Simulation summary

We ran HSE06 hybrid DFT on KYS2 [P63mc] and found that its total magnetic moment is 0.00 μB/formula unit.
We ran r2SCAN+U on MgFeV4O12 [P2/m] (remark: the magnetic order is undecided) and found that its total magnetic moment is 0.00 μB/formula unit.
We ran r2SCAN+rVV10 on ZnSnAs2 [P-4m2] and found that its total magnetic moment is 0.00 μB/formula unit.
When WCoPt2 [I4/mmm] is calculated with r2SCAN+rVV10 (remark: other calculations of this phase find no net moment), the total magnetic moment is 1.38 μB/formula unit.